Calculated properties

crystal	symmetry	case	method	result
C<sub>6</sub>H<sub>19</sub>N<sub>4</sub>O<sub>7</sub>P	P2<sub>1</sub>, No. 4	-	r2SCAN + SOC	E<sub>g</sub> (r2SCAN+SOC) 5.64 eV
C2H6NiO6	P21/c	-	r2SCAN+U+rVV10	r.m.s. amplitude of vibration of nickel parallel to the a axis at 298 K 0.099 Å; rms displacement of Ni along the b axis at 298 K 0.105 Å; rms displacement of Ni along c at 298 K 0.100 Å; r.m.s. amplitude of vibration of hydrogen parallel to the a axis at 298 K 0.177 Å; rms displacement of H along the b axis at 298 K 0.202 Å; rms displacement of H along c at 298 K 0.207 Å
4H-AlN	-	N vacancy, at (0, 0, 0.31), Wyckoff 2a	r2SCAN with HSE06 band edges	luminescence band width at 300 K for capture of a hole by the defect with charge 0 0.62 eV
Immm Ti3B4(001) on Fm-3m Pd(111)	-	-	r2SCAN+rVV10	ideal work of separation 4.53 J/m^2; shortest distance across the interface 2.38 Å; interfacial contact potential -1.55 eV
Bi<sub>24</sub>OsAs<sub>7</sub>S<sub>48</sub>	P1, No. 1	-	r2SCAN+rVV10	mean atomic volume 25.5 Å³ per atom
α-BaHf(PO<sub>4</sub>)<sub>2</sub>(001) surface	-	outermost layer half a plane of Ba, subsurface O, from the bulk band edges	HSE06 hybrid DFT	surface IP 5.47 eV
Y<sub>2</sub>Ru<sub>3</sub>Pt	R-3m, No. 166	-	r2SCAN meta-GGA	V<sub>zz</sub> at the Y nucleus -0.82 ×10²¹ V/m²; η<sub>Q</sub>(Y) 0.00; V<sub>zz</sub> at the Ru nucleus 4.50 ×10²¹ V/m²; magnitude of C<sub>Q</sub>(Ru) 50.1 MHz; highest Ru NQR frequency 13.6 MHz
Zr<sub>2</sub>N<sub>2</sub>Te	P6<sub>3</sub>/mmc, No. 194	(0001) plane strained biaxially by +1%	r2SCAN meta-GGA	density of states within about 0.2 eV of the Fermi energy 0.080 states/eV per atom; energy difference ΔE with respect to the unstrained lattice 2.906 meV per atom; average in-plane stress (tensile positive) 2.717 GPa